Calculated properties

r²SCAN+rVV10 gives ordered Hg₀.₅Zn₀.₅Te in No. 122 a density of 6.94 g/cm³, an energy above competing phases of 3 meV/atom and a cohesive energy of 2.20 eV/atom.
GGA-PBEsol gives Pt₃Tc₂B₂ in No. 164 a density of 15.54 g/cm³ and a states at Fermi level of 0.96 per eV per atom.